## Al3Cd3SbAs2Se3 (space group Cm, No. 8)
PBEsol results
remark: doubtful
static dielectric constant: 12